Within rev-vdW-DF2, P2Se (P-3m1, No. 164) is found to have a unit cell volume (9 atoms) of 174.7 Å³ and a volume per atom of 19.41 Å³.

Within r2SCAN meta-GGA, ZrPtSi3 (P2/m) is found to have a unit cell volume (10 atoms) of 166.6 Å³.

Within GGA-PBEsol, SnK2SeTe (P2_1/m, No. 11) is found to have a unit cell volume (10 atoms) of 382.3 Å³.

Within DFT-LDA, PbGeO4 (Pmn2_1, No. 31) is found to have a unit cell volume (Z = 2) of 136.4 Å³.

Within MACE-MPA-0 (machine-learned potential), AuSO4 (gold(II) sulfate) (I-4, No. 82) is found to have a unit cell volume of 177.4 Å³ and a number of formula units Z of 2.

Within HSE06 hybrid DFT, NbBiPb2O6 (C2/m, No. 12) is found to have a unit cell volume (Z = 2) of 299.8 Å³.

Al3RhTi2 (P3m1, No. 156) was studied in HSE06 hybrid DFT, where its unit cell volume equals 95.40 Å³, its number of formula units Z equals 1 and its volume per atom equals 15.90 Å³.

Within PET-OMat-S (machine-learned potential), Ni2PdCo3 (P4/mmm, No. 123) is found to have a unit cell volume of 70.13 Å³, a number of atoms in the cell of 6 and a volume per atom of 11.69 Å³.

ordered ZnGa0.5In0.5 (Pmma, No. 51) was studied in GGA-PBEsol, where its unit cell volume (8 atoms) equals 143.9 Å³.

Zn5Pd4Mn (P4/mmm, No. 123) was studied in r2SCAN meta-GGA, where its unit cell volume equals 140.2 Å³ and its number of atoms in the cell equals 10.

Within r2SCAN meta-GGA, Sn4PbTe5 (R-3m, No. 166) is found to have a unit cell volume (hexagonal axes) of 985.7 Å³ and a number of formula units Z of 3.

Within SG4, InRu3V2 (P4/mmm, No. 123) is found to have a unit cell volume of 85.28 Å³, a number of formula units Z of 1 and a volume per atom of 14.21 Å³.

Within GGA-PBEsol, Heusler GaVNi2 is found to have a unit cell volume of 187.4 Å³ and a number of atoms in the cell of 16.

NaLiIn2Se4 (C2221) was studied in PET-OMat-S (machine-learned potential), where its unit cell volume (32 atoms) equals 985.1 Å³.

Within r2SCAN meta-GGA, La8Co4In (C2/m) is found to have a unit cell volume (26 atoms) of 722.8 Å³.

Within r2SCAN meta-GGA, WNb (Pm-3m, No. 221) is found to have a unit cell volume of 33.68 Å³, a number of formula units Z of 1 and a volume per atom of 16.84 Å³.

SnPdRhHf2As (R3m, No. 160) was studied in r2SCAN meta-GGA, where its unit cell volume (hexagonal axes, 18 atoms) equals 355.7 Å³.

Within GGA-PBEsol, SnCu2Se2Te (Imm2, No. 44) is found to have a unit cell volume of 292.0 Å³ and a number of atoms in the cell of 12.

Within GFN1-xTB (tight binding), RuNiCo2Si8 (P4/mmm, No. 123) (remark: doubtful: it relaxed to a cell whose proportions differ from the given one's by over 8%) is found to have a unit cell volume of 176.7 Å³ and a number of atoms in the cell of 12.

Within r2SCAN meta-GGA, NbKSi2O7 (P4bm, No. 100) is found to have a unit cell volume (Z = 4) of 625.7 Å³.

Within HSE06 hybrid DFT, CoPt7 (Fm-3m, No. 225) (remark: doubtful) is found to have a unit cell volume of 477.6 Å³, a number of atoms in the cell of 32 and a volume per atom of 14.92 Å³.

PdVTa4 (Amm2, No. 38) was studied in MACE-MPA-0 (machine-learned potential), where its unit cell volume (12 atoms) equals 202.9 Å³.

Be2CuInTe4 (I-42m) was studied in GGA-PBEsol, where its unit cell volume equals 411.8 Å³, its number of formula units Z equals 2 and its volume per atom equals 25.74 Å³.

NbHfO4 (P2_1/c, No. 14) was studied in GGA-PBEsol, where its unit cell volume (12 atoms) equals 144.3 Å³.